{"formula": "lanthanum scandium indium nitride (La2ScInN)", "sg": "P4/mmm", "xc": "GGA-PBEsol", "cell volume V (5 atoms) [Å³]": 116.5, "volume per atom [Å³]": 23.29}
{"formula": "hafnium tungsten niobium nitride (Hf2W2NbN5)", "sg": "Cm", "xc": "GGA-PBEsol", "conventional cell volume [Å³]": 213.4, "number of atoms in the cell": 20}
{"formula": "linnaeite (Co3S4)", "xc": "r²SCAN", "volume of the conventional unit cell (56 atoms) [Å³]": 793.4, "volume per atom [Å³]": 14.17}
{"formula": "CI2Pr2", "sg": "P-3m1", "xc": "rev-vdW-DF2", "volume of the conventional unit cell [Å³]": 150.5, "number of formula units Z": 1}
{"formula": "In5Ga3", "sg": "C2/m", "xc": "LDA", "cell volume [Å³]": 356.9, "number of formula units Z": 2, "volume per atom [Å³]": 22.30}
{"formula": "La-Ni-Ag compound LaNi4Ag", "sg": "F-43m", "xc": "r²SCAN", "unit cell volume [Å³]": 353.4, "number of atoms in the cell": 24}
{"formula": "ordered B2Se2.5S0.5", "sg": "P2_1/c", "xc": "HSE06+D3", "conventional cell volume [Å³]": 859.6, "number of atoms in the cell": 40}
{"formula": "scandium chromium vanadium oxide (ScCrVO7)", "sg": "R3", "xc": "PBE+U", "conventional cell volume (hexagonal axes) [Å³]": 589.5, "number of atoms in the cell": 30}
{"formula": "CaGeS2", "sg": "Pmn2_1", "xc": "r²SCAN", "unit cell volume [Å³]": 177.0, "number of atoms in the cell": 8, "volume per atom [Å³]": 22.13}
{"formula": "Ni-Sn-In compound Ni3Sn2In", "sg": "Cmcm", "xc": "PET-OMat-S (machine-learned potential)", "volume of the unit cell [Å³]": 421.3, "number of formula units Z": 4}
{"formula": "AgAl3Sb2Te2", "sg": "P-4m2", "xc": "r2SCAN+rVV10", "conventional cell volume [Å³]": 238.1, "number of atoms in the cell": 8, "volume per atom [Å³]": 29.76}
{"formula": "rock-salt LaAs", "sg": "Fm-3m", "xc": "PET-OMat-S (machine-learned potential)", "volume of the conventional unit cell [Å³]": 237.8, "number of formula units Z": 4}
{"formula": "Ta-Nb-Au compound Ta5Nb3Au2", "sg": "Amm2", "xc": "GGA-PBEsol", "volume of the conventional unit cell [Å³]": 348.0, "number of formula units Z": 2, "volume per atom [Å³]": 17.40}
{"formula": "TlMnF4", "sg": "C2/c", "xc": "r2SCAN+U", "unit cell volume [Å³]": 362.6, "number of formula units Z": 4, "volume per atom [Å³]": 15.11}
{"formula": "calcium zirconium oxide (CaZrO3)", "sg": "Imma", "xc": "GGA-PBE", "unit cell volume (Z = 4) [Å³]": 267.3}
{"formula": "Ru-Co-Pt-Ni compound RuCo2Pt4Ni", "sg": "P2/m", "xc": "GGA-PBEsol", "cell volume [Å³]": 106.1, "number of atoms in the cell": 8}
{"formula": "indium gallium arsenide (In2GaAs3)", "sg": "Cc", "xc": "PET-MAD-S 1.6 (machine-learned potential)", "cell volume (Z = 4) [Å³]": 634.5}
{"formula": "Pb2SSnTe2", "sg": "P-3m1", "xc": "r²SCAN", "cell volume [Å³]": 186.9, "number of formula units Z": 1, "volume per atom [Å³]": 31.14}
{"formula": "SrBi2SnO6", "sg": "R3", "xc": "HSE06", "cell volume V (hexagonal axes, Z = 3) [Å³]": 475.1}
{"formula": "Cs4BiTaCl12", "sg": "R-3m", "xc": "WC", "cell volume V (hexagonal axes, 54 atoms) [Å³]": 1608, "volume per atom [Å³]": 29.78}
{"formula": "yttrium iron nickel germanide (Y2FeNiGe4)", "sg": "Amm2", "xc": "HSE06", "cell volume [Å³]": 281.1, "number of atoms in the cell": 16}
{"formula": "barium lead copper telluride (Ba3PbCu4Te8)", "sg": "I4mm", "xc": "MACE-MPA-0 (machine-learned potential)", "unit cell volume (32 atoms) [Å³]": 1005}
{"formula": "Cd3SnTe4", "sg": "P4/mmm", "xc": "PET-OMAD-S (machine-learned potential)", "cell volume V (Z = 1) [Å³]": 222.9, "volume per atom [Å³]": 27.86}
{"formula": "Ag2POF5", "sg": "Imm2", "xc": "MS1", "unit-cell volume [Å³]": 298.7, "number of atoms in the cell": 18}